Task: estimate the DFT-r2SCAN result for MnMo$_3$B$_4$ (space group Pmm2, No. 25).
Answer: 4d-projected local density of states at the Fermi level per eV per molybdenum atom 0.54, 3d-projected local density of states at the Fermi level per eV per manganese atom 0.58 and 2p-projected local density of states at the Fermi level per eV per boron atom 0.074

Task: estimate the DFT-r2SCAN result for TiCuRbSe$_2$S (space group Cmcm, No. 63).
Answer: 3d-projected local density of states at the Fermi level per eV per copper atom 0.033, 3d-projected local density of states at the Fermi level per eV per titanium atom 0.38, 4p-projected local density of states at the Fermi level per eV per selenium atom 0.033 and 3p-projected local density of states at the Fermi level per eV per sulfur atom 0.035

Q: What does DFT-r2SCAN give for GaCo$_2$Sr (space group R$\bar{3}$m, No. 166)?
A: The 4d-projected local density of states at the Fermi level per eV per strontium atom is 0.13, the 3d-projected local density of states at the Fermi level per eV per cobalt atom is 0.40, the 4s-projected local density of states at the Fermi level per eV per gallium atom is 0.023 and the 4p-projected local density of states at the Fermi level per eV per gallium atom is 0.37.

Task: estimate the DFT-r2SCAN result for In$_3$NiMgLa (space group Pmma, No. 51).
Answer: 5d-projected local density of states at the Fermi level per eV per lanthanum atom 0.40, 4f-projected local density of states at the Fermi level per eV per lanthanum atom 0.068, 3d-projected local density of states at the Fermi level per eV per nickel atom 0.35, 5s-projected local density of states at the Fermi level per eV per indium atom 0.061 and 5p-projected local density of states at the Fermi level per eV per indium atom 0.17

Task: estimate the DFT-r2SCAN result for HfCrCo (space group Imma).
Answer: 5d-projected local density of states at the Fermi level per eV per hafnium atom 0.53, 3d-projected local density of states at the Fermi level per eV per chromium atom 0.62 and 3d-projected local density of states at the Fermi level per eV per cobalt atom 0.69

Q: What does r2SCAN+rVV10 give for SnIn$_2$CaTe$_4$ (space group P2/m, No. 10)?
A: The 3d-projected local density of states at the Fermi level per eV per calcium atom is 0.28, the 5s-projected local density of states at the Fermi level per eV per indium atom is 0.63, the 5p-projected local density of states at the Fermi level per eV per indium atom is 0.068, the 5s-projected local density of states at the Fermi level per eV per tin atom is 0.11, the 5p-projected local density of states at the Fermi level per eV per tin atom is 0.28 and the 5s-projected local density of states at the Fermi level per eV per tellurium atom is 0.016.

Q: What does DFT-r2SCAN give for TlPd$_5$Se (space group P4/mmm, No. 123)?
A: The 4d-projected local density of states at the Fermi level per eV per palladium atom is 0.37, the 6s-projected local density of states at the Fermi level per eV per thallium atom is 0.061, the 6p-projected local density of states at the Fermi level per eV per thallium atom is 0.27 and the 4p-projected local density of states at the Fermi level per eV per selenium atom is 0.54.

Task: estimate the DFT-r2SCAN result for CoNiCa$_2$N$_2$ (space group P4$_2$/mnm, No. 136).
Answer: 3d-projected local density of states at the Fermi level per eV per calcium atom 0.069, 3d-projected local density of states at the Fermi level per eV per nickel atom 0.62, 3d-projected local density of states at the Fermi level per eV per cobalt atom 0.19 and 2p-projected local density of states at the Fermi level per eV per nitrogen atom 0.20

Task: estimate the DFT-r2SCAN result for Al$_6$Au$_{12}$Cu (space group R$\bar{3}$, No. 148).
Answer: 3d-projected local density of states at the Fermi level per eV per copper atom 0.095, 5d-projected local density of states at the Fermi level per eV per gold atom 0.10 and 3p-projected local density of states at the Fermi level per eV per aluminum atom 0.34

Q: What does DFT-r2SCAN give for MnSbS$_2$ (space group R$\bar{3}$m, No. 166)?
A: The 3d-projected local density of states at the Fermi level per eV per manganese atom is 0.43, the 5s-projected local density of states at the Fermi level per eV per antimony atom is 0.058, the 5p-projected local density of states at the Fermi level per eV per antimony atom is 0.47 and the 3p-projected local density of states at the Fermi level per eV per sulfur atom is 0.41.

Task: estimate the DFT-r2SCAN result for CaZrCu4Al2 (space group P-6m2).
Answer: 3d-projected local density of states at the Fermi level per eV per calcium atom 0.50, 4d-projected local density of states at the Fermi level per eV per zirconium atom 1.03, 3d-projected local density of states at the Fermi level per eV per copper atom 0.092 and 3p-projected local density of states at the Fermi level per eV per aluminum atom 0.43

Q: What does DFT-r2SCAN give for Ga$_2$In$_2$Y$_3$ (space group C2/m, No. 12)?
A: The 4d-projected local density of states at the Fermi level per eV per yttrium atom is 1.00, the 5s-projected local density of states at the Fermi level per eV per indium atom is 0.017, the 5p-projected local density of states at the Fermi level per eV per indium atom is 0.32, the 4s-projected local density of states at the Fermi level per eV per gallium atom is 0.028 and the 4p-projected local density of states at the Fermi level per eV per gallium atom is 0.24.

Q: What does DFT-r2SCAN give for MgSi23 (space group Pm-3n)?
A: The 3p-projected local density of states at the Fermi level per eV per silicon atom is 0.042.

Task: estimate the DFT-r2SCAN result for ZrMn2Al10 (space group Cmcm).
Answer: 4d-projected local density of states at the Fermi level per eV per zirconium atom 1.09, 3d-projected local density of states at the Fermi level per eV per manganese atom 1.10 and 3p-projected local density of states at the Fermi level per eV per aluminum atom 0.21

Q: What does DFT-r2SCAN give for Mg2Au4ZnGe (space group R-3m)?
A: The 5d-projected local density of states at the Fermi level per eV per gold atom is 0.062, the 3d-projected local density of states at the Fermi level per eV per zinc atom is 0.007, the 4s-projected local density of states at the Fermi level per eV per germanium atom is 0.084 and the 4p-projected local density of states at the Fermi level per eV per germanium atom is 0.43.

Task: estimate the DFT-r2SCAN result for Sn$_6$NiCo (space group C2/m, No. 12).
Answer: 3d-projected local density of states at the Fermi level per eV per cobalt atom 0.71, 3d-projected local density of states at the Fermi level per eV per nickel atom 0.33, 5s-projected local density of states at the Fermi level per eV per tin atom 0.062 and 5p-projected local density of states at the Fermi level per eV per tin atom 0.19

Task: estimate the DFT-r2SCAN result for Ni$_8$Si (space group I4/mmm, No. 139).
Answer: 3d-projected local density of states at the Fermi level per eV per nickel atom 0.80 and 3p-projected local density of states at the Fermi level per eV per silicon atom 0.21

Q: What does DFT-r2SCAN give for BiZn$_4$Au$_3$Ba$_2$ (space group P$\bar{4}$m2, No. 115)?
A: The 5d-projected local density of states at the Fermi level per eV per barium atom is 0.65, the 5d-projected local density of states at the Fermi level per eV per gold atom is 0.048, the 3d-projected local density of states at the Fermi level per eV per zinc atom is 0.006, the 6s-projected local density of states at the Fermi level per eV per bismuth atom is 0.034 and the 6p-projected local density of states at the Fermi level per eV per bismuth atom is 0.40.

Task: estimate the DFT-r2SCAN result for Ir$_2$BaO$_6$ (space group R3, No. 146).
Answer: 5d-projected local density of states at the Fermi level per eV per barium atom 0.039, 5d-projected local density of states at the Fermi level per eV per iridium atom 0.66 and 2p-projected local density of states at the Fermi level per eV per oxygen atom 0.19

Q: What does DFT-r2SCAN give for PdRh$_3$Si$_2$ (space group Pmc2$_1$, No. 26)?
A: The 4d-projected local density of states at the Fermi level per eV per rhodium atom is 0.76, the 4d-projected local density of states at the Fermi level per eV per palladium atom is 0.34 and the 3p-projected local density of states at the Fermi level per eV per silicon atom is 0.24.

Q: What does DFT-r2SCAN give for Sr2Zn3In (space group Cm)?
A: The 4d-projected local density of states at the Fermi level per eV per strontium atom is 0.63, the 3d-projected local density of states at the Fermi level per eV per zinc atom is 0.005, the 5s-projected local density of states at the Fermi level per eV per indium atom is 0.027 and the 5p-projected local density of states at the Fermi level per eV per indium atom is 0.47.

Q: What does DFT-r2SCAN give for Nb$_3$SrS$_6$ (space group P6$_3$/mcm, No. 193)?
A: The 4d-projected local density of states at the Fermi level per eV per strontium atom is 0.11, the 4d-projected local density of states at the Fermi level per eV per niobium atom is 0.99 and the 3p-projected local density of states at the Fermi level per eV per sulfur atom is 0.096.

Task: estimate the DFT-r2SCAN result for TaTi$_3$ (space group Imm2, No. 44).
Answer: 3d-projected local density of states at the Fermi level per eV per titanium atom 0.97 and 5d-projected local density of states at the Fermi level per eV per tantalum atom 0.75

Q: What does r2SCAN+U+rVV10 give for FeCu$_2$Br$_6$ (space group C2/c, No. 15)?
A: The 3d-projected local density of states at the Fermi level per eV per copper atom is 0.58, the 3d-projected local density of states at the Fermi level per eV per iron atom is 0.004 and the 4p-projected local density of states at the Fermi level per eV per bromine atom is 0.20.

Q: What does DFT-r2SCAN give for CuPtRhTi (space group F$\bar{4}$3m, No. 216)?
A: The 3d-projected local density of states at the Fermi level per eV per titanium atom is 0.48, the 4d-projected local density of states at the Fermi level per eV per rhodium atom is 0.26, the 5d-projected local density of states at the Fermi level per eV per platinum atom is 0.14 and the 3d-projected local density of states at the Fermi level per eV per copper atom is 0.041.

Q: What does r2SCAN+rVV10 give for laitakarite (Bi$_4$Se$_2$S)?
A: The 6s-projected local density of states at the Fermi level per eV per bismuth atom is 0.003, the 6p-projected local density of states at the Fermi level per eV per bismuth atom is 0.11, the 4p-projected local density of states at the Fermi level per eV per selenium atom is 0.018 and the 3p-projected local density of states at the Fermi level per eV per sulfur atom is 0.007.

Q: What does DFT-r2SCAN give for La2Mg2Co (space group P4/mmm)?
A: The 5d-projected local density of states at the Fermi level per eV per lanthanum atom is 1.03, the 4f-projected local density of states at the Fermi level per eV per lanthanum atom is 0.10 and the 3d-projected local density of states at the Fermi level per eV per cobalt atom is 0.37.

Task: estimate the DFT-r2SCAN result for RhNb$_3$Ti$_4$ (space group Pmmm, No. 47).
Answer: 3d-projected local density of states at the Fermi level per eV per titanium atom 1.24, 4d-projected local density of states at the Fermi level per eV per niobium atom 1.29 and 4d-projected local density of states at the Fermi level per eV per rhodium atom 0.29

Q: What does DFT-r2SCAN give for Al$_8$Ni$_4$Hf (space group I4/mmm, No. 139)?
A: The 5d-projected local density of states at the Fermi level per eV per hafnium atom is 1.27, the 3d-projected local density of states at the Fermi level per eV per nickel atom is 0.49 and the 3p-projected local density of states at the Fermi level per eV per aluminum atom is 0.20.

Task: estimate the DFT-r2SCAN result for RuCaB (space group P$\bar{6}$m2, No. 187).
Answer: 3d-projected local density of states at the Fermi level per eV per calcium atom 0.16, 4d-projected local density of states at the Fermi level per eV per ruthenium atom 0.41 and 2p-projected local density of states at the Fermi level per eV per boron atom 0.20

Q: What does DFT-r2SCAN give for FeCr$_5$V$_6$ (space group Immm, No. 71)?
A: The 3d-projected local density of states at the Fermi level per eV per vanadium atom is 0.77, the 3d-projected local density of states at the Fermi level per eV per chromium atom is 0.50 and the 3d-projected local density of states at the Fermi level per eV per iron atom is 0.34.

Q: What does DFT-r2SCAN give for Ir$_{19}$Ca$_5$Si$_{12}$ (space group P$\bar{6}$2m, No. 189)?
A: The 3d-projected local density of states at the Fermi level per eV per calcium atom is 0.21, the 5d-projected local density of states at the Fermi level per eV per iridium atom is 0.33 and the 3p-projected local density of states at the Fermi level per eV per silicon atom is 0.18.